We ran DFT-LDA on ScAuGe in F-43m and found that its unit cell volume (Z = 4) is 231.6 Å³.